Simulation summary

| Formula | Space group | Theory | Result |
|---|---|---|---|
| Nb4N5 | I4/m | DFT (r2SCAN) | conventional cell volume 202.6 Å³; number of atoms in the cell 18 |
| Ga2B2As3Sb | P3m1 | DFT-PBEsol | unit-cell volume (8 atoms) 151.9 Å³ |
| InBiO4 | Cmcm | mBEEF | unit cell volume 374.9 Å³; number of formula units Z 4; volume per atom 15.62 Å³ |
| RuAsP | Pmn21 | r²SCAN+rVV10 | unit cell volume (6 atoms) 93.48 Å³ |
| CaIrZnGe | R3m | DFT (r2SCAN) | volume of the unit cell (hexagonal axes, Z = 3) 242.2 Å³ |
| HfTiZr2O8 | P1 | DFT-PBE | cell volume V 139.6 Å³; number of formula units Z 1 |
| Ta2VMo3 | R-3m | DFT (r2SCAN) | unit cell volume (hexagonal axes, Z = 3) 295.9 Å³ |
| Hf2TiIn3 | Cmmm | DFT (r2SCAN) | unit cell volume 248.0 Å³; number of formula units Z 2 |